Calculations on hexagonal Mg2PtAl (space group P6_3/mmc) with DFT-r2SCAN yield an E above hull of 0.0 meV per atom, an E_coh per atom of 3.93 eV/atom, a total DOS at the Fermi energy of 0.27 per eV per atom, a bare electronic specific heat coefficient γ of 2.52 mJ/(mol K²), a ρ of 6.35 g/cm³ and a formation enthalpy with spin-orbit coupling of -0.751 eV/atom.

With DFT-r2SCAN, we obtain for orthorhombic Ti5TaFe6 (space group Cmmm) an E above hull of 20 meV per atom, an E_coh per atom of 5.14 eV/atom, a total DOS at the Fermi energy of 0.50 per eV per atom, a bare electronic specific heat coefficient γ of 14.2 mJ/(mol K²), a ρ of 7.95 g/cm³ and a formation enthalpy with spin-orbit coupling of -0.191 eV/atom.